DFT results

formula, symmetry, system, theory, remark, vacuum work function [eV]
Ce5Si3, I4/mcm, (001) surface, DFT-r2SCAN, -, 3.2
Au7Ag2In2(110) slab, C2/m, slab thickness = 12.4 Å, DFT-HSE06, "doubtful: the cells may differ in a second way, such as a distortion that only some of them made, so their differences needn't come from the stated change", 4.4